a-O55.56Na22.22Si22.22, Ce-on-Si substitution, mean of the individual site values | HSE06 (remark: this method missed its lab check; a learned potential made the glass; HSE06 spreads holes too much in silica; only 3 of 6 sites gave a value) | +1 → 0 charge transition level above the valence band top, atoms fixed in the relaxed structure of charge state +1 2.30 eV | +1 → 0 charge transition level below the conduction band bottom, atoms fixed in the relaxed structure of charge state +1 2.91 eV
a-O45.45Hf18.18Si18.18N18.18, vacant O site, mean of the individual site values | HSE06 (remark: this method missed its lab check in oxides; a learned potential made the glass) | -1 → 0 charge transition level above the valence band top, atoms fixed in the relaxed structure of charge state -1 2.79 eV | -1 → 0 charge transition level below the conduction band bottom, atoms fixed in the relaxed structure of charge state -1 1.64 eV | -2 → -1 charge transition level above the valence band top, atoms fixed in the relaxed structure of charge state -2 2.86 eV | -2 → -1 charge transition level below the conduction band bottom, atoms fixed in the relaxed structure of charge state -2 1.56 eV
glassy O-In-Ga-Zn (14.3 at.% In, 14.3 at.% Ga and 14.3 at.% Zn, balance O), rhenium substituting for gallium (ReGa), avg. over sites | HSE06 (remark: this method missed its lab check; a learned potential made the glass) | +2 → +3 charge transition level above the valence band top, atoms fixed in the relaxed structure of charge state +2 0.47 eV | +2 → +3 charge transition level below the conduction band bottom, atoms fixed in the relaxed structure of charge state +2 2.22 eV | +1 → +2 charge transition level above the valence band top, atoms fixed in the relaxed structure of charge state +1 1.05 eV | +1 → +2 charge transition level below the conduction band bottom, atoms fixed in the relaxed structure of charge state +1 1.64 eV | 0 → +1 charge transition level above the valence band top, atoms fixed in the relaxed structure of charge state 0 1.53 eV | 0 → +1 charge transition level below the conduction band bottom, atoms fixed in the relaxed structure of charge state 0 1.13 eV
a-O45.45Si36.36N18.18, Pt-on-Si substitution, mean of the individual site values | HSE06 (remark: this method missed its lab check in oxides; a learned potential made the glass; HSE06 spreads holes too much in silica) | 0 → -1 charge transition level above the valence band top, atoms fixed in the relaxed structure of charge state 0 2.99 eV | 0 → -1 charge transition level below the conduction band bottom, atoms fixed in the relaxed structure of charge state 0 2.43 eV | -1 → -2 charge transition level above the valence band top, atoms fixed in the relaxed structure of charge state -1 4.29 eV | -1 → -2 charge transition level below the conduction band bottom, atoms fixed in the relaxed structure of charge state -1 1.16 eV | -2 → -1 charge transition level above the valence band top, atoms fixed in the relaxed structure of charge state -2 2.21 eV | -2 → -1 charge transition level below the conduction band bottom, atoms fixed in the relaxed structure of charge state -2 3.24 eV
a-O57.14Al28.57Mg14.29, F at an interstitial site, mean of the individual site values | HSE06 (remark: this method missed its lab check; a learned potential made the glass) | 0 → -1 charge transition level above the valence band top, atoms fixed in the relaxed structure of charge state 0 3.49 eV | 0 → -1 charge transition level below the conduction band bottom, atoms fixed in the relaxed structure of charge state 0 1.65 eV
a-O66.67Si33.33, P-on-Si substitution, mean of the individual site values | HSE06 (remark: this method missed its lab check; a learned potential made the glass; HSE06 spreads holes too much in silica) | 0 → +1 charge transition level above the valence band top, atoms fixed in the relaxed structure of charge state 0 2.17 eV | 0 → +1 charge transition level below the conduction band bottom, atoms fixed in the relaxed structure of charge state 0 5.32 eV | -1 → 0 charge transition level above the valence band top, atoms fixed in the relaxed structure of charge state -1 2.64 eV | -1 → 0 charge transition level below the conduction band bottom, atoms fixed in the relaxed structure of charge state -1 4.85 eV
a-Si40N40O20, Gd-on-Si substitution, mean of the individual site values | HSE06 (remark: this method missed its lab check in oxides; a learned potential made the glass) | 0 → -1 charge transition level above the valence band top, atoms fixed in the relaxed structure of charge state 0 1.90 eV | 0 → -1 charge transition level below the conduction band bottom, atoms fixed in the relaxed structure of charge state 0 2.88 eV
a-O60La40, Sr-on-La substitution, mean of the individual site values | HSE06 (remark: this method missed its lab check; a learned potential made the glass) | 0 → -1 charge transition level above the valence band top, atoms fixed in the relaxed structure of charge state 0 2.46 eV | 0 → -1 charge transition level below the conduction band bottom, atoms fixed in the relaxed structure of charge state 0 2.31 eV
a-O66.67Hf33.33, Sr-on-Hf substitution, mean of the individual site values | HSE06 (remark: this method missed its lab check; a learned potential made the glass) | -1 → -2 charge transition level above the valence band top, atoms fixed in the relaxed structure of charge state -1 3.14 eV | -1 → -2 charge transition level below the conduction band bottom, atoms fixed in the relaxed structure of charge state -1 2.48 eV
a-Al50N50, C at an interstitial site, mean of the individual site values | HSE06 (remark: this method missed its lab check in oxides; a learned potential made the glass) | +1 → 0 charge transition level above the valence band top, atoms fixed in the relaxed structure of charge state +1 3.23 eV | +1 → 0 charge transition level below the conduction band bottom, atoms fixed in the relaxed structure of charge state +1 0.30 eV | 0 → +1 charge transition level above the valence band top, atoms fixed in the relaxed structure of charge state 0 0.51 eV | 0 → +1 charge transition level below the conduction band bottom, atoms fixed in the relaxed structure of charge state 0 3.01 eV | -1 → 0 charge transition level above the valence band top, atoms fixed in the relaxed structure of charge state -1 1.02 eV | -1 → 0 charge transition level below the conduction band bottom, atoms fixed in the relaxed structure of charge state -1 2.53 eV
a-O71.43Nb28.57, Ga-on-Nb substitution, mean of the individual site values | HSE06 (remark: this method missed its lab check; a learned potential made the glass) | -1 → -2 charge transition level above the valence band top, atoms fixed in the relaxed structure of charge state -1 3.05 eV | -1 → -2 charge transition level below the conduction band bottom, atoms fixed in the relaxed structure of charge state -1 1.28 eV
a-O60Sr20Ti20, H at an interstitial site, mean of the individual site values | HSE06 (remark: this method missed its lab check; a learned potential made the glass; only 1 of 6 sites gave a value) | +1 → 0 charge transition level above the valence band top, atoms fixed in the relaxed structure of charge state +1 4.77 eV | +1 → 0 charge transition level below the conduction band bottom, atoms fixed in the relaxed structure of charge state +1 0.02 eV